compound; theory; remark; result
Bi2Te2Se/WSe2 vdW heterojunction; r²SCAN+rVV10 with HSE06 band edges; this method failed a lab check: barrier for holes; VBO (WSe2 − Bi2Te2Se) 0.331 eV
MgAl2S4 on PtTeSe; r²SCAN+rVV10 with HSE06 band edges; this method failed a lab check: barrier for holes; VBO (PtTeSe − MgAl2S4) 0.347 eV
PbFI on PtSe2; r²SCAN+rVV10 with HSE06 band edges; this method failed a lab check: barrier for holes; VBO (PtSe2 − PbFI) 1.17 eV
SnSe2/ZrS3 vdW heterojunction; r²SCAN+rVV10 with HSE06 band edges; this method failed a lab check: barrier for holes; VBO (ZrS3 − SnSe2) -0.170 eV
HfSe2/MoxW1−xTe2 (x = 0.75) vdW heterojunction; r²SCAN+rVV10 with HSE06 band edges; this method failed a lab check: barrier for holes; VBO (Mo0.75W0.25Te2 − HfSe2) 0.797 eV
ZrSSe on PtS2; r²SCAN+rVV10 with HSE06 band edges; this method failed a lab check: barrier for holes; VBO (PtS2 − ZrSSe) -0.576 eV
ZnPS3 on MgPSe3; r²SCAN+rVV10 with HSE06 band edges; this method failed a lab check: barrier for holes; VBO (MgPSe3 − ZnPS3) 0.191 eV